We ran r2SCAN and r2SCAN+rVV10 on Mg3Ga2Se6 in R3 (remark: signs depend on the cell's orientation) and found that its Pockels coefficient (r11) is -2.44 pm/V, its Pockels coefficient (r33) is -2.06 pm/V, its Pockels coefficient (r51) is 0.55 pm/V, its Pockels coefficient (r13) is 0.43 pm/V, its Pockels coefficient (r41) is 0.15 pm/V and its Pockels coefficient (r22) is -0.12 pm/V.
We ran r2SCAN on LaAg$_2$Si$_2$ in P4/nmm, No. 129 and found that its unscreened plasma energy of free electrons is 4.17 eV, its least unscreened plasma energy over polarisations is 3.40 eV, its lowest plasmon is 13.27 eV, its sunlight absorbed by an opaque piece is 43 %, its daylight through a 10 nm film is 24 % and its width of hyperbolic range is 0.00 eV.